DFT results

Y$_{3}$RhPt$_{2}$ (No. 65) by r2SCAN => orbital-resolved DOS at E$_{F}$ for Y 4d (eV⁻¹ per Y atom) 0.43, orbital-resolved DOS at E$_{F}$ for Rh 4d (eV⁻¹ per Rh atom) 0.39, orbital-resolved DOS at E$_{F}$ for Pt 5d (eV⁻¹ per Pt atom) 0.21
Nb$_{2}$CoPd (No. 123) by r2SCAN => orbital-resolved DOS at E$_{F}$ for Nb 4d (eV⁻¹ per Nb atom) 0.91, orbital-resolved DOS at E$_{F}$ for Co 3d (eV⁻¹ per Co atom) 0.36, orbital-resolved DOS at E$_{F}$ for Pd 4d (eV⁻¹ per Pd atom) 0.16